DFT results

Ni3Sn [I4/mmm]
functional: WC
cell volume V (Z = 2): 101.6 Å³

HgV2O6 [C2/m]
functional: DFT (PBE)
cell volume V: 278.8 Å³
number of formula units Z: 2
volume per atom: 15.49 Å³